DFT results

At the r2SCAN+rVV10 level, Be$_{2}$GeSe$_{4}$ [I$\bar{4}$] shows a cell volume V of 284.9 Å³ and a number of formula units Z of 2.

At the DFT-PBEsol level, double perovskite Cs$_{2}$NaInF$_{6}$ shows a cell volume V (Z = 4) of 698.1 Å³.

At the LAK level, CuAl2-type Fe$_{2}$B shows a cell volume V (Z = 4) of 115.6 Å³.

According to DFT-r2SCAN, Zr$_{9}$C [P$\bar{3}$m1] has a cell volume V of 1739 Å³ and a number of atoms in the cell of 80.

According to DFT-PBEsol, LaAu$_{2}$ [P6/mmm] has a cell volume V (3 atoms) of 69.86 Å³ and a volume per atom of 23.29 Å³.

According to DFT-r2SCAN, Ag$_{3}$Cu$_{3}$Sn$_{2}$ [P$\bar{6}$m2] has a cell volume V (8 atoms) of 132.5 Å³.

According to DFT-PBE, Hf2CSi [R-3m] has a cell volume V (hexagonal axes, 12 atoms) of 187.5 Å³.

According to DFT-r2SCAN, Hf$_{2}$Mn$_{3}$Ge [P6$_{3}$/mmc] (remark: doubtful) has a cell volume V (Z = 2) of 192.9 Å³ and a volume per atom of 16.08 Å³.

According to r2SCAN+U, BaMnAsF [P4/nmm] has a cell volume V (8 atoms) of 179.0 Å³.

According to SevenNet-l3i5 (machine-learned potential), CuAlS$_{2}$ [P6$_{3}$/mmc] has a cell volume V of 151.6 Å³ and a number of formula units Z of 2.

At the DFT-r2SCAN level, Al$_{2}$SiO$_{5}$ [Cmcm] shows a cell volume V of 294.4 Å³, a number of formula units Z of 4 and a volume per atom of 9.200 Å³.

At the r2SCAN+rVV10 level, ordered SrSe$_{0.5}$S$_{0.5}$ [Fd$\bar{3}$m] shows a cell volume V of 1841 Å³ and a number of atoms in the cell of 64.

According to r2SCAN+rVV10, YSnON [R3m] has a cell volume V (hexagonal axes) of 210.4 Å³, a number of formula units Z of 3 and a volume per atom of 17.53 Å³.

According to PET-OMAD-S (machine-learned potential), MoRe$_{3}$ [P$\bar{6}$m2] has a cell volume V of 59.19 Å³, a number of formula units Z of 1 and a volume per atom of 14.80 Å³.

At the DFT-r2SCAN level, RaSi4O9 [P-6c2] shows a cell volume V of 350.3 Å³, a number of atoms in the cell of 28 and a volume per atom of 12.51 Å³.

According to DFT-PBEsol, Al$_{5}$N$_{2}$P$_{2}$As [R3m] has a cell volume V (hexagonal axes, Z = 3) of 494.6 Å³ and a volume per atom of 16.49 Å³.

According to DFT-r2SCAN, Zr$_{2}$W$_{3}$N$_{5}$ [P$\bar{6}$m2] has a cell volume V (10 atoms) of 109.6 Å³.

At the DFT-r2SCAN level, YTa2N4 [Cmcm] shows a cell volume V of 327.0 Å³, a number of formula units Z of 4 and a volume per atom of 11.68 Å³.

According to DFT-r2SCAN, Mn$_{2}$Ir [Cmcm] has a cell volume V of 165.8 Å³ and a number of atoms in the cell of 12.

At the PET-OMAD-S (machine-learned potential) level, In5P4As [Imm2] shows a cell volume V of 518.9 Å³ and a number of atoms in the cell of 20.

According to r2SCAN+rVV10, CsSnCl$_{3}$ [Pna2$_{1}$] has a cell volume V (Z = 4) of 671.2 Å³.

At the PET-MAD-S 1.6 (machine-learned potential) level, SrMg$_{2}$As$_{2}$ [I4/mmm] shows a cell volume V (Z = 2) of 243.5 Å³ and a volume per atom of 24.35 Å³.

At the r2SCAN+rVV10 level, SnSiSe$_{4}$ [I$\bar{4}$] shows a cell volume V of 340.1 Å³ and a number of formula units Z of 2.

According to DFT-HSE06, LaTeF [P63/mmc] has a cell volume V (Z = 2) of 144.9 Å³.